| crystal | symmetry | system | functional | maximum long-time d-shell magnetic moment in the paramagnetic phase [Bohr magnetons] | largest unscreened (instantaneous) d-shell local moment [Bohr magnetons] | quasiparticle mass enhancement 1/Z |
|---|---|---|---|---|---|---|
| L10 CoPt | - | +1% [001] uniaxial strain | PBEsol+DMFT | 1.259 | 1.794 | 2.826 |
| Sc₃Zr₃MnSb₂ | P-62m | - | PBEsol+DMFT | 0.659 | 2.084 | 1.137 |